Simulation summary

HSE run on (11-20) LaIrNi₂ surface in R3m, slab thickness = 6.3 Å finished: average DOS within approximately ±0.2 eV of the Fermi level = 0.639 states/eV per atom
r2SCAN+DMFT at 600 K with a fixed double counting, paramagnetic run on Mn₂TiGe in Fm-3m, double counting: fixed, bands: r2scan, kelvin: 600 finished: band gap of the paramagnetic state from DMFT = 0.0 eV, long-time μ_loc (DMFT) = 1.05 μB, DMFT local moment μ_loc (instantaneous) = 2.22 μB
r²SCAN run on CaSi₇N₁₀ in Pc finished: max. polar LO freq. = 1208 cm-1
r²SCAN run on InTaSe₂ in P6₃/mmc finished: mean atomic volume = 23.9 Å³ per atom
r²SCAN run on SrGaPO in P63mc, at 300 K finished: lattice contribution to the thermal conductivity parallel to a = 12 W/mK, lattice thermal conductivity along the b axis = 12 W/mK, lattice part of the thermal conductivity along c = 7.4 W/mK
r2SCAN+U+rVV10 run on Cs₃Ti₂Br₉ in Cmc2₁ finished: Cs-projected mean phonon frequency = 51 cm-1, Ti-projected mean phonon frequency = 211 cm-1, Br-projected mean phonon frequency = 99 cm-1
r²SCAN run on Sc₄Ru₂PdCu in R-3m finished: mean Bader effective charge QB of Sc = 1.51 e, mean Bader effective charge QB of Ru = -1.80 e, mean Bader effective charge QB of Pd = -1.45 e, mean Bader effective charge QB of Cu = -1.01 e
r²SCAN run on Nb2V3Mn in P63/mmc finished: plasma frequency = 2.72 eV, √⟨v_F²⟩ = 2.91 ×10⁵ m/s, product of electrical resistivity ρ and carrier mean free path λ = 20.4 ×10⁻¹⁶ Ω m², smallest intraband plasma frequency = 2.59 eV, Drude plasma energy (maximum over directions) = 2.96 eV, figure of merit ρλ along the optimal transport axis = 18.3 ×10⁻¹⁶ Ω m²